Calculations on CuPdF4 (space group P21/c) (at 300 K) with r²SCAN+rVV10 yield a single-grain lattice thermal conductivity κl (a axis, 100 nm grain) of 6.6 W/mK, a lattice thermal conductivity along the b axis within a single 100 nm grain of 3.2 W/mK and an intragranular κ_lat along the c axis (grain size 100 nm) of 1.2 W/mK.
Calculations on Zr4Ru7As6 (space group Im-3m) with DFT (r2SCAN) yield an As 4p PDOS per atom integrated over occupied states of 3.5 and a centroid of the occupied As 4p PDOS (EF = 0) of -4.86 eV.
With DFT (r2SCAN), we obtain for PtPd2Tl (space group P4/mmm) (+1.6% biaxial strain in the (001) plane) a cell volume per atom of 16.8 Å^3/atom.
With PET-OMat-S (machine-learned potential), we obtain for CoPt3Ni12 (space group P4/mmm) a formation energy per atom of -0.05 eV atom⁻¹.
With r²SCAN+U and HSE06, we obtain for Rb2NaMnO4 (space group P2_1/m) a high-frequency dielectric constant of 2.77, an ε_ionic of 4.92, a real part of the refractive index of 1.67, a n_max − n_min of 0.028, a sub-bandgap reflectance of 0.062 and an αel of 12.3 Å³ per formula unit.
Calculations on BiFeSbO6 (space group P-3) with r²SCAN+U yield a zz component of the Fe electric-field-gradient tensor in its principal axis system of 3.50 ×10²¹ V/m², an asymmetry parameter of the electric field gradient at Fe of 0.00, a zz component of the Sb electric-field-gradient tensor in its principal axis system of 5.23 ×10²¹ V/m², an asymmetry parameter of the electric field gradient at Sb of 0.00, a modulus of the antimony nuclear quadrupole coupling e²Qq/h of 68.7 MHz and a highest pure quadrupole resonance frequency of antimony of 20.6 MHz.
With DFT (r2SCAN), we obtain for the (10-10) surface of Al2Ti3Si2O13 (space group P31m) a surface formation energy of 1.46 J/m².
With r²SCAN+rVV10 shifted to the HSE06 gap, we obtain for KAg2ReBr8 (space group P-1) a calculated absorption edge offset above Eg of 0.02 eV, an E_onset (direct absorption, α = 10/μm) of 0.61 eV and a theoretical maximum power conversion efficiency of a 0.5 μm thick solar cell from direct absorption of 16.0 %.
Calculations on Bi2OSF2 (space group Pmc2_1) with r²SCAN+rVV10 yield an effective mass of holes in the a direction of 0.85 mₑ, a hole mass along the b-axis of 2.5 mₑ and a mh* (∥ c) of 3.8 mₑ.
Calculations on RbH2ICl8 (space group P-1) with r²SCAN+rVV10 yield an energy above the convex hull of 32 meV per atom, an atomisation energy per atom of 2.20 eV atom⁻¹, a theoretical density of 2.51 g/cc and an energy of formation including the spin-orbit interaction of -0.745 eV atom⁻¹.
With DFT (r2SCAN), we obtain for a statistically disordered mixed crystal of Gd2Ti0.5Sn1.5O7 (space group Fd-3m) a mean nearest-neighbour Ti–O distance of 1.97 angstrom and a mean nearest-neighbour Sn–O distance of 2.05 angstrom.
Calculations on K3Ca2RhO6 (space group C2/m) with DFT (r2SCAN) yield a K 3p PDOS per atom integrated over occupied states of 5.9, a centroid of the occupied K 3p PDOS (E_VBM = 0) of -13.34 eV, a Rh 4d PDOS per atom integrated over occupied states of 6.7, a centroid of the occupied Rh 4d PDOS (E_VBM = 0) of -4.06 eV, an O 2p PDOS per atom integrated over occupied states of 5.1 and a centroid of the occupied O 2p PDOS (E_VBM = 0) of -2.32 eV.
Calculations on Mg_Si-V_N in β-Si3N4 with hybrid DFT (HSE06) yield an E_bind (isolated defects minus complex) for Fermi level at the valence band maximum of 2.67 eV, an E_bind (isolated defects minus complex) for Fermi level in the middle of the gap of 3.07 eV, an E_bind (isolated defects minus complex) for Fermi level at the conduction band minimum of -1.37 eV and an E_bind (isolated defects minus complex) for neutral pair from neutral constituents of 4.97 eV.
Calculations on Rh3Au5 (space group I-4m2) with PET-OMat-S (machine-learned potential) yield a modulus of rigidity (Hill average) of 40.39 GPa, a Young's modulus (Voigt–Reuss–Hill average) of 111.8 GPa, an elastic modulus C11 of 192.5 GPa, an elastic modulus C12 of 155.0 GPa, an elastic modulus C13 of 140.4 GPa and an elastic modulus C33 of 196.2 GPa.
Calculations on SrCaTe2 (space group P4/mmm) (T = 300 K) with r²SCAN+rVV10 yield a median MFP of heat-carrying phonons of 28 nm, a median group velocity of heat-carrying phonons of 1.9 km/s and a median relaxation time of heat-carrying phonons of 13 ps.
Calculations on the (010) surface of Ca6PdAu5 (space group Cmmm) (7.5 Å film) with DFT (r2SCAN) yield a calculated bandgap of 0.00 eV.
With DFT (r2SCAN), we obtain for RbAcW2O8 (space group C2/m) a CBM effective mass of 8.40 mₑ.
Calculations on NiPd4Pt (space group C2/m) with DFT (r2SCAN) yield a zz component of the Ni electric-field-gradient tensor in its principal axis system of 2.67 ×10²¹ V/m², an asymmetry parameter of the electric field gradient at Ni of 0.81, a modulus of the nickel nuclear quadrupole coupling e²Qq/h of 10.5 MHz and a highest pure quadrupole resonance frequency of nickel of 5.77 MHz.
Calculations on the Pb_Bi defect in ferroelectric SrBi2Nb2O9 (growth conditions most conducive to defect formation) with r²SCAN with HSE06 band edges (remark: further charges may be stable) yield an E_f(q = -1, EF = E_VBM) of 2.28 eV.
Calculations on CaZn2P2 (space group P-3m1) with hybrid DFT (HSE06) yield a calculated bandgap of 1.52 eV.
With r²SCAN+rVV10, we obtain for Ba2La3S6 (space group C2/m) a small-sphere absorption in water over the 400–700 nm range of 1.7 μm²/μm³ and a small-sphere absorption in water over the 700–1350 nm range of 3.5 μm²/μm³.
With B1WC, we obtain for Y2ScGaO6 (space group R-3) (with the lattice vectors of Y2ScAlO6) an energy at which optical absorption first reaches 10 per micrometre of 6.707 eV, a R at 589 nm of 11.45 %, a 589 nm refractive index of 2.023, an Im(ñ) at 589 nm of 0.000, a 193 nm refractive index of 2.676 and an Im(ñ) at 193 nm of 0.018.
Calculations on Nb3Si4C7 (space group R3m) with DFT (r2SCAN) yield a cell volume per atom of 12.0 Å^3/atom.
Calculations on BiTeCl on WSSe with HSE06 with r²SCAN's spin-orbit shift (remark: unreliable, as it has next to no gap) yield a calculated Eg(WSSe) of 1.90 eV and a calculated Eg(BiTeCl) of 1.54 eV.